Calculated properties

formula; symmetry; case; method; surface ionization potential [eV]
orthorhombic Mo5O16Te (100); -; -; r2SCAN; 6.01
Ca7CuO12Pt2 (001); C2; top layer Ca, then O, from the bulk band edges; HSE06; 4.95
Ba2CaF6 (013); Immm; top layer F, then 2 F, from the bulk band edges; HSE06; 8.84
strontium metaniobate (10-1); C2/m; top layer O, then O and Nb, from the bulk band edges; HSE06; 8.16